Simulation summary

Within optPBE-vdW, cubic perovskite lithium tantalate is found to have a cell volume V (5 atoms) of 62.43 Å³.
C15b Ni4YMg was studied in DFT (PBEsol), where its cell volume V (Z = 4) equals 329.3 Å³ and its volume per atom equals 13.72 Å³.
Within HSE06 hybrid DFT, orthorhombic Al2AgCuNi4 (Cmmm, no. 65) is found to have a cell volume V (Z = 2) of 193.5 Å³ and a volume per atom of 12.09 Å³.
tetragonal Ga2Se2Te (I41md, no. 109) was studied in r2SCAN meta-GGA, where its cell volume V equals 582.6 Å³, its number of atoms in the cell equals 20 and its volume per atom equals 29.13 Å³.
tetragonal Hg2SSe (P-4m2, no. 115) was studied in PET-OMat-S+D3(BJ) (machine-learned potential), where its cell volume V equals 110.8 Å³ and its number of atoms in the cell equals 4.
hexagonal GaTi4SiC2 (P-6m2, no. 187) was studied in r2SCAN meta-GGA, where its cell volume V equals 105.8 Å³ and its number of atoms in the cell equals 8.
orthorhombic Ir3La6O (Cmc21, no. 36) was studied in r2SCAN meta-GGA, where its cell volume V (40 atoms) equals 1132 Å³ and its volume per atom equals 28.30 Å³.
Within MACE-MPA-0 (machine-learned potential), tetragonal TiCoMnSi2 (I-4m2, no. 119) is found to have a cell volume V (Z = 2) of 134.3 Å³.
cubic AgCo4Nb (F-43m, no. 216) was studied in rMS-RPBEl (remark: doubtful), where its cell volume V (Z = 4) equals 304.5 Å³.
FeHSe2 (Pca21) was studied in r2SCAN meta-GGA, where its cell volume V (Z = 4) equals 267.8 Å³.
Within r²SCAN+D4, tetragonal Nb5S2 (I4/mmm, no. 139) is found to have a cell volume V of 241.2 Å³ and a number of formula units Z of 2.
Within PET-OMAD-S (machine-learned potential), TiRh3 (Pm-3m) is found to have a cell volume V (Z = 1) of 54.74 Å³.
Within r2SCAN meta-GGA, orthorhombic GdKF4 is found to have a cell volume V of 344.6 Å³, a number of formula units Z of 4 and a volume per atom of 14.36 Å³.
CdC2O4 (I41/amd) was studied in r²SCAN+rVV10, where its cell volume V equals 327.0 Å³ and its number of atoms in the cell equals 28.
Within DFT (PBEsol), MgBe2As2 (P-3m1) is found to have a cell volume V of 78.49 Å³, a number of atoms in the cell of 5 and a volume per atom of 15.70 Å³.
Within vdW-DF-C09, Ba2Sr2Se3Te (I4/mmm) is found to have a cell volume V of 554.3 Å³ and a number of formula units Z of 2.
Pd2Bi (Cmc21) was studied in HSE06 hybrid DFT, where its cell volume V equals 450.7 Å³ and its number of atoms in the cell equals 24.
cubic TlNa6Br8 (Fm-3m, no. 225) was studied in r²SCAN+rVV10, where its cell volume V (60 atoms) equals 1647 Å³.
tetragonal Al2NiRu (P4/mmm, no. 123) was studied in DFT (PBEsol), where its cell volume V equals 50.11 Å³ and its number of formula units Z equals 1.
monoclinic SnCeTl2Te4 (P2/m, no. 10) was studied in r²SCAN+rVV10, where its cell volume V (Z = 1) equals 276.9 Å³.
Within DFT (PBE), trigonal NbTa2CN2 (P3m1, no. 156) is found to have a cell volume V of 66.84 Å³ and a number of formula units Z of 1.
rhombohedral Al2InSc2N5 (R-3m, no. 166) was studied in PET-MAD-S 1.6 (machine-learned potential), where its cell volume V (hexagonal axes) equals 309.4 Å³ and its number of formula units Z equals 3.
Within DFT (PBEsol), trigonal Co2ScBa3O9 (P-3m1, no. 164) (remark: doubtful) is found to have a cell volume V of 182.4 Å³, a number of formula units Z of 1 and a volume per atom of 12.16 Å³.
rhombohedral AlGa2InO6 (R3, no. 146) was studied in DFT (PBE), where its cell volume V (hexagonal axes, 30 atoms) equals 315.0 Å³ and its volume per atom equals 10.50 Å³.
tetragonal Cu4O3 (I41/amd, no. 141) was studied in r²SCAN+U+rVV10, where its cell volume V (Z = 4) equals 329.3 Å³ and its volume per atom equals 11.76 Å³.
Within MS-PBEl, tetragonal Mo5W4Al (P4/mmm, no. 123) is found to have a cell volume V of 156.0 Å³ and a number of atoms in the cell of 10.
Within DFT (PBE), monoclinic Sn4Cu3Au (P2/m, no. 10) is found to have a cell volume V (Z = 1) of 164.1 Å³.
cubic InCu4Y (F-43m, no. 216) was studied in r2SCAN meta-GGA, where its cell volume V (Z = 4) equals 370.9 Å³.
Within r2SCAN meta-GGA, tetragonal PtSrN (P42/mmc, no. 131) is found to have a cell volume V of 112.7 Å³, a number of atoms in the cell of 6 and a volume per atom of 18.78 Å³.
Within r2SCAN meta-GGA, MnP-type NiSi (Pnma) is found to have a cell volume V (8 atoms) of 95.17 Å³ and a volume per atom of 11.90 Å³.
trigonal TiSSe (P3m1, no. 156) was studied in PBE+D3(BJ), where its cell volume V (Z = 1) equals 57.87 Å³ and its volume per atom equals 19.29 Å³.
Within r²SCANh, cubic Zr2ThN4 (Fd-3m, no. 227) is found to have a cell volume V of 838.3 Å³ and a number of atoms in the cell of 56.